Crystal & Symmetry & Theory & Resistivity times mean free path, ρλ (in the basal plane) [10⁻¹⁶ Ω m²] & Resistivity times mean free path, ρλ (along c) [10⁻¹⁶ Ω m²] \\
\hline
RhAg & P3m1 & PBEsol & 6.785 & 13.72 \\